Computed values

formula & symmetry & theory & remark & result \\
\hline
chalcopyrite copper aluminum sulfide & - & PET-OMAD-S+D3(BJ) (machine-learned potential) & - & conventional cell volume (16 atoms) 280.6 Å³ \\
Li2BaGe2 & #139 & r²SCAN & - & conventional cell volume (Z = 2) 232.2 Å³ \\
Au2CoSn & P4mm & SevenNet-l3i5 (machine-learned potential) & - & conventional cell volume 68.65 Å³; number of formula units Z 1; volume per atom 17.16 Å³ \\
Sc6PtCu5 & #65 & r²SCAN & - & conventional cell volume 409.7 Å³; number of atoms in the cell 24 \\
CaMgAu4 & C2/m & r²SCAN & - & conventional cell volume 236.4 Å³; number of formula units Z 2 \\
WMnCo2P2 & #31 & SevenNet-l3i5 (machine-learned potential) & - & conventional cell volume (12 atoms) 141.3 Å³ \\
TiCo6Ge6 & #191 & CHGNet 0.3.0 (machine-learned potential) & - & conventional cell volume 168.8 Å³; number of formula units Z 1 \\
AcPd2In3 & #63 & GGA-PBE & - & conventional cell volume 568.3 Å³; number of formula units Z 4; volume per atom 23.68 Å³ \\
CsNaCrF6 & Imma & PBE+U & - & conventional cell volume (36 atoms) 622.4 Å³ \\
CoCu & #65 & MEAM (force field) & doubtful: it relaxed to a cell whose proportions differ from the given one's by over 8% & conventional cell volume (4 atoms) 46.95 Å³ \\
Cs2MgPu2S6 & #12 & r²SCAN+rVV10 & - & conventional cell volume 658.9 Å³; number of atoms in the cell 22 \\
quartz (silicon dioxide) & #152 & GGA-PBEsol & - & conventional cell volume 116.1 Å³; number of formula units Z 3 \\
Na2InYI6 & #146 & r²SCAN & - & conventional cell volume (hexagonal axes) 1242 Å³; number of atoms in the cell 30; volume per atom 41.41 Å³ \\
CaLaLuZn & #139 & PET-OMat-S (machine-learned potential) & - & conventional cell volume 497.0 Å³; number of formula units Z 4 \\
In5GaTe3Se3 & #8 & PBE+D3(BJ) & - & conventional cell volume (Z = 2) 755.2 Å³ \\
Zr6Al2InN3 & #63 & r²SCAN & - & conventional cell volume 804.9 Å³; number of atoms in the cell 48; volume per atom 16.77 Å³ \\